DFT results

orthorhombic Y2CuHfO6 (Pbcn) by PET-OMat, harmonic, at constant volume, on a structure that the potential relaxed and DFT didn't => harmonic heat capacity at 298 K by a learned potential 203 J/(mol K)
monoclinic Fe2CoMn3 (P2/m), -1.5% biaxial strain in the (010) plane by PBEsol+DMFT => electronic heat capacity coefficient γ 37.416 mJ/(mol K²)